{"formula": "magnesium hydroxyfluoride", "sg": "Pnma", "case": "at 300 K", "xc": "r2SCAN", "upper cut-off frequency enclosing 90% of the integrated spectral thermal conductivity κ(ω) for 100 nm grains [cm⁻¹]": 283}
{"formula": "neodymium(III) telluride", "sg": "Pnma", "case": "at 300 K", "xc": "r2SCAN+rVV10", "upper cut-off frequency enclosing 50% of the integrated spectral thermal conductivity κ(ω) for 100 nm grains [cm⁻¹]": 51, "upper cut-off frequency enclosing 90% of the integrated spectral thermal conductivity κ(ω) for 100 nm grains [cm⁻¹]": 113}